compound  system  method  remark  std. dev. over sites, vertical level vs. VBM, +1 → 0 [eV]
glassy O-Sc (40 at.% Sc, balance O)  substitutional Yb on the Sc site ($\mathrm{Yb_{Sc}}$)  HSE  this method missed its lab check; a learned potential made the glass; only 3 of 6 sites gave a value  0.19